TiNi15Sb4 (P4/mmm) by DFT-r2SCAN => energy above hull 35 meV/atom, cohesive energy 4.39 eV/atom, states at Fermi level 0.79 per eV per atom, unenhanced Sommerfeld coefficient 37.2 mJ/(mol K²), density 9.52 g/cm³, formation energy with spin-orbit coupling -0.158 eV/atom
Hf3Cu2In3 (P-62m) by DFT-r2SCAN => energy above hull 35 meV/atom, cohesive energy 4.50 eV/atom, states at Fermi level 0.59 per eV per atom, unenhanced Sommerfeld coefficient 11.04 mJ/(mol K²), density 10.96 g/cm³, formation energy with spin-orbit coupling -0.240 eV/atom
CaSc2S3 (P-3m1) by DFT-r2SCAN => energy above hull 26 meV/atom, cohesive energy 5.38 eV/atom, states at Fermi level 0.33 per eV per atom, unenhanced Sommerfeld coefficient 4.68 mJ/(mol K²), density 3.26 g/cm³
Zn12InGa7 (R-3m) by DFT-r2SCAN => energy above hull 139 meV/atom, cohesive energy 1.86 eV/atom, states at Fermi level 0.31 per eV per atom, unenhanced Sommerfeld coefficient 14.4 mJ/(mol K²), density 6.76 g/cm³
NbW (Fd-3m) by DFT-r2SCAN => energy above hull 0.0 meV/atom, cohesive energy 7.26 eV/atom, states at Fermi level 0.65 per eV per atom, unenhanced Sommerfeld coefficient 3.06 mJ/(mol K²), density 13.73 g/cm³, formation energy with spin-orbit coupling -0.048 eV/atom
RhPd2Ga3 (P4/mmm) by DFT-r2SCAN => energy above hull 77 meV/atom, cohesive energy 4.30 eV/atom, states at Fermi level 0.34 per eV per atom, unenhanced Sommerfeld coefficient 4.86 mJ/(mol K²), density 10.2 g/cm³
Sn3Se4 (R-3m) by r2SCAN+rVV10 => energy above hull 39 meV/atom, cohesive energy 3.45 eV/atom, states at Fermi level 0.35 per eV per atom, unenhanced Sommerfeld coefficient 5.81 mJ/(mol K²), density 6.03 g/cm³, formation energy with spin-orbit coupling -0.417 eV/atom
Sc4MgAg2Zn (R-3m) by DFT-r2SCAN => energy above hull 17 meV/atom, cohesive energy 3.36 eV/atom, states at Fermi level 0.78 per eV per atom, unenhanced Sommerfeld coefficient 14.72 mJ/(mol K²), density 4.97 g/cm³